DFT results

- InAsS3 (space group Pnma), (103) surface, ending in S over As, S, 2 S, InS2 and As: r2SCAN+rVV10 γ_surf 0.24 J/m^2
- AgSbS2 (space group Pnma), (010) facet, 9.6 Å film: PBEsol+D3(BJ) (remark: doubtful: it includes the strain energy of another functional's geometry) γ_surf 0.61 J/m^2
- TiVMoN3 (space group R3), (2-1-13) surface: PBEsol γ_surf 3.14 J/m^2
- manganese indium tin sulfide Mn8InSn3S16 (space group Pmmm), (100) facet: r2SCAN γ_surf 0.63 J/m^2
- Si2ON2 (space group Cmc21), (010) surface: r2SCAN+rVV10 γ_surf 2.42 J/m^2
- strontium beryllium manganese oxide Sr2BeMnO5 (space group Imma), (120) facet: r2SCAN γ_surf 1.27 J/m^2
- H3O2 (space group C2/c), (010) surface: r2SCAN+rVV10 γ_surf 0.31 J/m^2
- Zr2N2Se (space group P6_3/mmc), (10-10) facet: r2SCAN γ_surf 1.08 J/m^2
- YHf3N4 (space group Pm-3m), (100) surface: r2SCAN+rVV10 γ_surf 1.66 J/m^2
- AsTeSe4 (space group C2/m), (11-1) surface: r2SCAN+D4 γ_surf 0.23 J/m^2
- ZrTiMo (space group Imma), (110) surface: r2SCAN γ_surf 2.21 J/m^2
- BaAl4O7 (space group Pmn21), (010) surface, ending in 2 O over BaAl2: r2SCAN γ_surf 1.45 J/m^2
- FeGa4Al intermetallic (space group I4/mcm), (101) facet, outermost layer half a plane of Ga2Al, subsurface Ga, Fe, Ga, Ga2Al and Ga: r2SCAN γ_surf 1.10 J/m^2
- SiO2 (space group P6_322), (21-30) facet, outermost layer O, subsurface Si2O, O and O: r2SCAN γ_surf 1.51 J/m^2; vs experimental value: SiO2 (amorphous, fused silica): mean surface energy 0.3 J/m² (approximate, solid-vapour)
- chalcopyrite CaGeN2, (100) facet, outermost layer N, subsurface half a plane of N and Ca2Ge2: r2SCAN γ_surf 1.94 J/m^2
- MgZr3 intermetallic (space group Pmmn), (001) facet, 11.0 Å film: WC (remark: doubtful: it includes the strain energy of another functional's geometry) γ_surf 1.41 J/m^2
- indium silicide InSi23 (space group Pm-3n), (210) facet: r2SCAN γ_surf 1.08 J/m^2
- CdMgSeTe (space group Cc), (010) facet, 8.8 Å film: r2SCAN γ_surf 0.35 J/m^2
- strontium niobium oxide Sr7Nb2O12 (space group P2/c), (11-1) facet: r2SCAN γ_surf 0.94 J/m^2
- MnFeCo2 (space group P4/mmm), (310) surface: r2SCAN γ_surf 2.72 J/m^2
- Ag2CdSiSe3S (space group Cm), (010) surface: r2SCAN γ_surf 0.41 J/m^2
- stannite-type SnZnCu2S4, (001) facet: r2SCAN (remark: may be polar) γ_surf 1.15 J/m^2
- ordered GeTe0.25Se0.75 (space group R3m), (21-31) facet: r2SCAN+rVV10 (remark: perhaps lowered by a distortion) γ_surf 0.40 J/m^2
- Sc8CN3 (space group R-3m), (01-12) facet: r2SCAN γ_surf 1.30 J/m^2
- cubic double perovskite OsBa2NaO6, (111) facet: r2SCAN γ_surf 0.74 J/m^2
- Co6Si2B (space group P-62m), (0001) facet, outermost layer half a plane of Co3B, subsurface Co3Si2: r2SCAN γ_surf 2.51 J/m^2
- Ti2Al2BiY2KO12 (space group P1), (1-11) facet: r2SCAN γ_surf 1.15 J/m^2
- Fe5BeB2 (space group I4/mcm), (111) surface: r2SCAN γ_surf 2.97 J/m^2
- Zn3Be12Cu8Zr2Sc4 (space group I4/mmm), (101) facet: LDA γ_surf 2.26 J/m^2
- ZrRh intermetallic (space group Cmcm), (001) facet, outermost layer ZrRh, subsurface ZrRh: r2SCAN γ_surf 1.96 J/m^2
- silver zinc indium sulfide Ag2ZnIn2S5 (space group C2), (110) facet: r2SCAN (remark: may be polar) γ_surf 0.52 J/m^2
- In2GeSe4 (space group C2/m), (201) surface, ending in Se over Se and In: r2SCAN+rVV10 γ_surf 0.28 J/m^2